DFT results

cubic Ni3AuO (space group Pm-3m, cubic) by r2SCAN => volume of the conventional unit cell 57.70 Å³, number of atoms in the cell 5
PbCl2-type BaF2 by SevenNet-0 (machine-learned potential) => volume of the conventional unit cell (Z = 4) 226.6 Å³
tetragonal PdPtSi (space group P4/nmm, tetragonal) by MACE-MPA-0 (machine-learned potential) => volume of the conventional unit cell 93.88 Å³, number of formula units Z 2, volume per atom 15.65 Å³
monoclinic Hf2S3O (space group P21, monoclinic) by PBE => volume of the conventional unit cell (12 atoms) 229.7 Å³
fluorite PaO2 by r2SCAN => volume of the conventional unit cell 160.8 Å³, number of formula units Z 4
Si2Ge3C (space group Imm2) by HSE06 => volume of the conventional unit cell (Z = 2) 213.9 Å³
monoclinic K3Cr2P3S12 (space group P21/c, monoclinic) by vdW-DF-cx (remark: it relaxed far from the starting structure) => volume of the conventional unit cell 2052 Å³, number of atoms in the cell 80
V2Ti2CN (space group Pm) by r2SCAN => volume of the conventional unit cell (Z = 1) 69.39 Å³
tetragonal UNi2Si2 (space group P4/nmm, tetragonal) by r2SCAN (remark: not the ground state; doubtful) => volume of the conventional unit cell 148.1 Å³, number of formula units Z 2
rhombohedral Ca3Ag8Al (space group R3m, rhombohedral) by r2SCAN => volume of the conventional unit cell (hexagonal axes) 753.5 Å³, number of atoms in the cell 36
monoclinic LiAgBi2Se4 (space group P2/m, monoclinic) by PET-OMat-S (machine-learned potential) => volume of the conventional unit cell (8 atoms) 200.3 Å³
rhombohedral LaLuO3 (space group R-3, rhombohedral) by r2SCAN => volume of the conventional unit cell (hexagonal axes) 464.9 Å³, number of formula units Z 6
NaSrIrH6 (space group P3m1) by WC => volume of the conventional unit cell (Z = 1) 99.25 Å³
Heusler Ni2HfAl by PBEsol => volume of the conventional unit cell 218.2 Å³, number of formula units Z 4
orthorhombic WIr2Rh (space group Cmcm, orthorhombic) by HSE06 => volume of the conventional unit cell (Z = 4) 225.6 Å³
Cd3In2GaBi3S3 (space group Cm) by r2SCAN => volume of the conventional unit cell 738.1 Å³, number of atoms in the cell 24